{"compound": "UCoGa₅", "space_group": "P4/mmm, No. 123", "method": "DFT-PBEsol", "cell volume (Z = 1) [Å³]": 115.9, "volume per atom [Å³]": 16.56}
{"compound": "Sr₅Ta₂Sb₂O₁₅", "space_group": "P3m1, No. 156", "method": "MACE-MPA-0 (machine-learned potential)", "unit cell volume [Å³]": 333.4, "number of atoms in the cell": 24}
{"compound": "NaInS₂", "space_group": "R3̄m, No. 166", "method": "PBEsol+D3(BJ)", "cell volume V (hexagonal axes, 12 atoms) [Å³]": 237.1, "volume per atom [Å³]": 19.76}
{"compound": "Ba₂MgRh", "space_group": "R3m, No. 160", "method": "r2SCAN+rVV10", "cell volume (hexagonal axes) [Å³]": 457.6, "number of atoms in the cell": 12, "volume per atom [Å³]": 38.13}
{"compound": "Ca2ZnIn2", "space_group": "C2/m", "method": "DFT-HSE06", "volume of the conventional unit cell [Å³]": 545.8, "number of formula units Z": 4}
{"compound": "CsFeO2", "space_group": "P63mc", "method": "r2SCAN+U", "volume of the unit cell [Å³]": 322.6, "number of formula units Z": 4, "volume per atom [Å³]": 20.16}
{"compound": "ZrHfSi₂", "space_group": "Pmmn, No. 59", "method": "DFT-PBEsol", "volume of the conventional unit cell (8 atoms) [Å³]": 139.5}
{"compound": "ScHfZr₆", "space_group": "P6̄m2, No. 187", "method": "PET-OMat-S (machine-learned potential)", "conventional cell volume [Å³]": 186.0, "number of formula units Z": 1, "volume per atom [Å³]": 23.25}
{"compound": "distrontium iridium tetroxide", "space_group": "I4/mmm, No. 139", "method": "MACE-MPA-0 (machine-learned potential)", "volume of the conventional unit cell (14 atoms) [Å³]": 199.6, "volume per atom [Å³]": 14.26}
{"compound": "In4PAs3", "space_group": "Amm2", "method": "GFN1-xTB (tight binding)", "cell volume V [Å³]": 442.4, "number of atoms in the cell": 16, "volume per atom [Å³]": 27.65}
{"compound": "ScCuPtSn", "space_group": "F4̄3m, No. 216", "method": "DFT (LDA)", "unit-cell volume [Å³]": 260.7, "number of formula units Z": 4}
{"compound": "InSbSe₃", "space_group": "P3m1, No. 156", "method": "rVV10", "volume of the conventional unit cell [Å³]": 138.6, "number of formula units Z": 1, "volume per atom [Å³]": 27.72}
{"compound": "KBaSb", "space_group": "P4/nmm", "method": "rVV10", "unit cell volume (Z = 2) [Å³]": 291.3}
{"compound": "Au3PdCu4Sn4", "space_group": "Amm2", "method": "DFT-PBEsol", "unit-cell volume (24 atoms) [Å³]": 416.4, "volume per atom [Å³]": 17.35}
{"compound": "ilmenite-type MnGeO3", "space_group": "R-3", "method": "DFT-r2SCAN", "volume of the conventional unit cell (hexagonal axes) [Å³]": 312.0, "number of atoms in the cell": 30}
{"compound": "GaAl₂AsN₄", "space_group": "I4̄2m, No. 121", "method": "PET-MAD-S 1.6 (machine-learned potential)", "volume of the conventional unit cell [Å³]": 185.5, "number of formula units Z": 2, "volume per atom [Å³]": 11.59}
{"compound": "Sc₂Mo₂B₃", "space_group": "P1̄, No. 2", "method": "DFT-r2SCAN", "cell volume V (Z = 1) [Å³]": 99.32}
{"compound": "GaAl3P3As", "space_group": "P3m1", "method": "DFT-r2SCAN", "unit cell volume [Å³]": 168.5, "number of formula units Z": 1}
{"compound": "LiCoAs", "space_group": "P4/nmm, No. 129", "method": "DFT-r2SCAN", "volume of the unit cell [Å³]": 85.98, "number of atoms in the cell": 6}
{"compound": "BiSb3SeTe5", "space_group": "R3m", "method": "MACE-MPA-0+D3(BJ) (machine-learned potential)", "cell volume V (hexagonal axes) [Å³]": 936.1, "number of atoms in the cell": 30, "volume per atom [Å³]": 31.20}
{"compound": "rhombohedral molybdenum(IV) sulfide", "method": "DFT (LDA)", "unit cell volume (hexagonal axes) [Å³]": 151.5, "number of formula units Z": 3}
{"compound": "Ca2Pd2Zn", "space_group": "Immm", "method": "DFT-r2SCAN", "unit cell volume (Z = 2) [Å³]": 212.1}
{"compound": "titanium sesquioxide", "space_group": "R3̄c, No. 167", "method": "DFT (LDA)", "unit-cell volume (hexagonal axes) [Å³]": 298.1, "number of formula units Z": 6}
{"compound": "h-YFO", "space_group": "P6₃cm, No. 185", "method": "r2SCAN+U", "unit cell volume [Å³]": 375.6, "number of formula units Z": 6}
{"compound": "Co₄PtNi₈", "space_group": "C2/m, No. 12", "method": "DFT-PBEsol", "unit cell volume (26 atoms) [Å³]": 281.0}
{"compound": "TiTaAgAl5", "space_group": "P4/mmm", "method": "SevenNet-l3i5 (machine-learned potential)", "volume of the unit cell [Å³]": 129.6, "number of atoms in the cell": 8}
{"compound": "KBaCd₂Tl₂", "space_group": "P6₃/mmc, No. 194", "method": "DFT-r2SCAN", "cell volume V (Z = 2) [Å³]": 409.8}
{"compound": "RhPb₂", "space_group": "Fm3̄m, No. 225", "method": "SCAN", "unit cell volume [Å³]": 286.2, "number of atoms in the cell": 12}
{"compound": "SrReF₆", "space_group": "R3̄, No. 148", "method": "DFT-HSE06", "unit cell volume (hexagonal axes, 24 atoms) [Å³]": 498.5}
{"compound": "BaCaCu₄In₂", "space_group": "Pmm2, No. 25", "method": "DFT-r2SCAN", "cell volume [Å³]": 172.0, "number of formula units Z": 1}
{"compound": "Cr₃Ge", "space_group": "Fm3̄m, No. 225", "method": "MACE-MPA-0 (machine-learned potential)", "unit-cell volume [Å³]": 195.9, "number of formula units Z": 4, "volume per atom [Å³]": 12.25}
{"compound": "potassium lanthanum double tungstate", "space_group": "C2/m, No. 12", "method": "DFT-HSE06", "volume of the conventional unit cell [Å³]": 691.7, "number of atoms in the cell": 48, "volume per atom [Å³]": 14.41}